First-principles data

r2SCAN run on PrOsPO in P4/nmm, (101)-oriented surface, P termination above OsO finished: tensile surface stress averaged over directions = 1.3 N/m
r2SCAN run on ThP2 in Pnma, (102) surface, ending in half a plane of P over P finished: tensile surface stress averaged over directions = 0.3 N/m
r²SCAN+rVV10 run on Tl4S3 in P2_1/c, (110)-oriented surface, 3 Tl termination above TlS2 finished: tensile surface stress averaged over directions = 0.4 N/m
r2SCAN run on LaAl in Cmcm, (001)-oriented surface, half a plane of Al termination above La2Al finished: tensile surface stress averaged over directions = 0.7 N/m
r2SCAN run on Hf3ZnN in Cmcm, (010)-oriented surface, Zn termination above 2 Hf finished: tensile surface stress averaged over directions = 3.2 N/m
r2SCAN run on La2IrGa10 in I4/mmm, (001)-oriented surface, half a plane of Ga termination above Ga finished: tensile surface stress averaged over directions = 1.1 N/m
r2SCAN run on ScMgGa2 in P4/mmm, (001)-oriented surface, half a plane of ScMg termination above 2 Ga finished: tensile surface stress averaged over directions = -2.6 N/m
r2SCAN run on SrNi2P4 in Fddd, (010)-oriented surface, 2 P termination above SrNi2 finished: tensile surface stress averaged over directions = 0.6 N/m
r2SCAN run on V10Si6C in P-31m, (10-11)-oriented surface, V termination above VSi finished: tensile surface stress averaged over directions = 0.4 N/m
r2SCAN run on YbHgSn in P6_3mc, (10-10)-oriented surface, HgSn termination above 2 Yb finished: tensile surface stress averaged over directions = 1.9 N/m
r2SCAN run on Y5Ge4 in Cmce, (110)-oriented surface, half a plane of Y termination above Y and Ge finished: tensile surface stress averaged over directions = 1.6 N/m
r2SCAN run on Zn2TiO4 (zinc orthotitanate) in Imma, (101)-oriented surface, half a plane of Zn termination above Zn and 4 O finished: tensile surface stress averaged over directions = -1.6 N/m
r2SCAN run on LaRu3Si2 in P6/mmm, (11-21)-oriented surface, half a plane of Ru termination above LaRu2Si2 finished: tensile surface stress averaged over directions = 1.4 N/m
r2SCAN run on YSbF8 in P2_1/m, (101)-oriented surface, 2 F termination above 2 F and F finished: tensile surface stress averaged over directions = 0.2 N/m
r²SCAN+rVV10 run on TlPrTe2 in R-3m, (0001)-oriented surface, half a plane of Tl termination above Te (remark: 4f levels left out) finished: tensile surface stress averaged over directions = 0.2 N/m
r2SCAN run on CeCoAl in C2/m, (20-1)-oriented surface, Ce termination above Al finished: tensile surface stress averaged over directions = 2.5 N/m
r2SCAN run on WMo2Al in Ama2, (100)-oriented surface, half a plane of Mo termination above WMoAl finished: tensile surface stress averaged over directions = 2.2 N/m
r²SCAN+rVV10 run on Hg2CdS3 in Cmc2_1, (100)-oriented surface, HgS termination above CdS finished: tensile surface stress averaged over directions = 0.2 N/m
r2SCAN run on Li3DySb2 in P-3m1, (01-11)-oriented surface, half a plane of Li termination above Li and Sb finished: tensile surface stress averaged over directions = 0.5 N/m
r²SCAN+rVV10 run on Rb2PdSe2 in Immm, (011)-oriented surface, Rb termination above Se finished: tensile surface stress averaged over directions = 0.4 N/m
r2SCAN run on LiRuO2 in Pnnm, (301)-oriented surface, half a plane of LiRuO2 termination above LiRuO2 finished: tensile surface stress averaged over directions = -0.3 N/m
r2SCAN run on Sr2PtSn2 in C2/m, (010)-oriented surface, Sr2PtSn2 termination above Sr2PtSn2 finished: tensile surface stress averaged over directions = 0.4 N/m
r²SCAN+rVV10 run on RbHoSe2 in R-3m, (0001) surface, ending in half a plane of Rb over Se (remark: The ionisation energy lies outside the usual range, so it may be wrong) finished: tensile surface stress averaged over directions = 0.0 N/m
r2SCAN run on Ca13Rh2 in P-1, (132)-oriented surface, 3 Ca (out of Ca13Rh2) termination above Ca10Rh2 (out of Ca13Rh2) and Ca13Rh2 finished: tensile surface stress averaged over directions = 0.3 N/m